r2SCAN meta-GGA run on H3 O9 P3 Sc2 (space group P63/m, no. 176), at 300 kelvin finished: 100 × F_cubic/F_harmonic at classical thermal displacements = 15
r2SCAN+rVV10 run on ordered YAgTe1.5Se0.5 (space group Cm, no. 8), at 300 kelvin finished: 100 × F_cubic/F_harmonic at classical thermal displacements = 23, percentage contribution of four-phonon processes to the scattering of heat-carrying phonons = 17, percentage of lattice thermal conductivity from wave-like tunnelling = 25
r2SCAN+U run on CaVP2O7 (space group P-1), at 600 K finished: 100 × F_cubic/F_harmonic at classical thermal displacements = 19, percentage contribution of four-phonon processes to the scattering of heat-carrying phonons = 23, percentage of lattice thermal conductivity from wave-like tunnelling = 39
r2SCAN+rVV10 run on Ag1 Ga1 Se3 Zn1 (space group Cm, no. 8), at 300 kelvin finished: 100 × F_cubic/F_harmonic at classical thermal displacements = 22, percentage contribution of four-phonon processes to the scattering of heat-carrying phonons = 32, percentage of lattice thermal conductivity from wave-like tunnelling = 5
r2SCAN meta-GGA run on As1 Au1 Si1 (space group C2, no. 5), at 600 kelvin finished: 100 × F_cubic/F_harmonic at classical thermal displacements = 21, percentage contribution of four-phonon processes to the scattering of heat-carrying phonons = 15, percentage of lattice thermal conductivity from wave-like tunnelling = 0.00
r2SCAN meta-GGA run on Rh5 Sb5 Ta4 (space group I-4, no. 82), at 600 kelvin finished: 100 × F_cubic/F_harmonic at classical thermal displacements = 17, percentage contribution of four-phonon processes to the scattering of heat-carrying phonons = 4, percentage of lattice thermal conductivity from wave-like tunnelling = 4
r2SCAN meta-GGA run on Cu2 Mn1 S2 Se2 Sn1 (space group C2, no. 5), at 300 kelvin finished: 100 × F_cubic/F_harmonic at classical thermal displacements = 23, percentage contribution of four-phonon processes to the scattering of heat-carrying phonons = 16, percentage of lattice thermal conductivity from wave-like tunnelling = 2
r2SCAN+rVV10 run on Ca1 S4 Y2 (space group Fd-3m, no. 227), at 300 kelvin finished: 100 × F_cubic/F_harmonic at classical thermal displacements = 19, percentage contribution of four-phonon processes to the scattering of heat-carrying phonons = 7, percentage of lattice thermal conductivity from wave-like tunnelling = 6
r2SCAN meta-GGA run on InGa2AlO6 (space group C2/c), at 300 K finished: 100 × F_cubic/F_harmonic at classical thermal displacements = 14, percentage contribution of four-phonon processes to the scattering of heat-carrying phonons = 4, percentage of lattice thermal conductivity from wave-like tunnelling = 3
r2SCAN+rVV10 run on Nd1 Rb1 Se2 (space group R-3m, no. 166), at 300 kelvin finished: 100 × F_cubic/F_harmonic at classical thermal displacements = 22, percentage contribution of four-phonon processes to the scattering of heat-carrying phonons = 10, percentage of lattice thermal conductivity from wave-like tunnelling = 2
r2SCAN meta-GGA run on Li7SbO6 (space group R3), at 300 K finished: 100 × F_cubic/F_harmonic at classical thermal displacements = 17, percentage contribution of four-phonon processes to the scattering of heat-carrying phonons = 6, percentage of lattice thermal conductivity from wave-like tunnelling = 15
r2SCAN+U run on Co1 La2 Ni1 O6 (space group R-3, no. 148), at 300 kelvin finished: 100 × F_cubic/F_harmonic at classical thermal displacements = 16, percentage contribution of four-phonon processes to the scattering of heat-carrying phonons = 12, percentage of lattice thermal conductivity from wave-like tunnelling = 13
r2SCAN meta-GGA run on Ga5 P3 S1 Se2 (space group Pmm2, no. 25), at 300 kelvin finished: 100 × F_cubic/F_harmonic at classical thermal displacements = 16, percentage contribution of four-phonon processes to the scattering of heat-carrying phonons = 13, percentage of lattice thermal conductivity from wave-like tunnelling = 1
r2SCAN meta-GGA run on ordered Ca2Ge0.5Si0.5 (space group R-3m, no. 166), at 300 kelvin finished: 100 × F_cubic/F_harmonic at classical thermal displacements = 18, percentage contribution of four-phonon processes to the scattering of heat-carrying phonons = 6, percentage of lattice thermal conductivity from wave-like tunnelling = 5
r2SCAN+rVV10 run on Bi4 Pb1 Te7 (space group P-3m1, no. 164), at 300 kelvin finished: 100 × F_cubic/F_harmonic at classical thermal displacements = 22, percentage contribution of four-phonon processes to the scattering of heat-carrying phonons = 8, percentage of lattice thermal conductivity from wave-like tunnelling = 13
r2SCAN meta-GGA run on beta-tin tetraborate, at 300 kelvin finished: 100 × F_cubic/F_harmonic at classical thermal displacements = 10, percentage contribution of four-phonon processes to the scattering of heat-carrying phonons = 7, percentage of lattice thermal conductivity from wave-like tunnelling = 7